First-principles data

Q: What does hybrid DFT (HSE06) give for Li2MgZrTe4 (#10)?
A: The calculated VBM–CBM gap is 0.49 eV.

Q: What does r2SCAN+U give for La2Fe2O7 (Fd-3m)?
A: The unscreened free-electron (Drude) plasma energy is 2.20 eV, the lowest plasmon energy is 12.86 eV, the solar absorptance of an opaque sample is 73 %, the visible light transmittance of a 10 nm film is 70 % and the mean ε2 over 800–2500 nm (interband only, no Drude term) is 7.9.

Q: What does r2SCAN+U give for Cu3V4O12 (#8)?
A: The magnetization is 0.062 T and the spin polarisation at the Fermi level is -100 %.

Q: What does DFT (r2SCAN) give for Ca2Rh2As (#43)?
A: The enthalpy of formation is -0.82 eV per atom.

Task: estimate the DFT (r2SCAN) result for Nb4Ir5Zn (#123).
Answer: mean Bader effective charge QB of Nb 1.28 e, mean Bader effective charge QB of Ir -1.13 e and mean Bader effective charge QB of Zn 0.53 e

Task: estimate the PBEsol+SOC result for Fe2AgMg3 (#123).
Answer: density of states N(E) averaged over approximately EF ± 0.2 eV 0.620 states/eV per atom, maximum local spin moment 2.363 μ_B and highest atom-resolved orbital moment mL in absolute value 0.085 μ_B

Task: estimate the r2SCAN+rVV10 with HSE06 band edges result for Zr on Sc's site in Rb2TbScTe4 (P2/m).
Answer: photoluminescence linewidth at 300 K for recombination of a valence-band hole with the defect in charge state 0 0.27 eV

Q: What does hybrid DFT (HSE06) give for In4Al2P3Sb2As (R3) (-2.25% biaxial strain in the (10-10) plane, other dimensions held)?
A: The calculated VBM–CBM gap is 0.58 eV.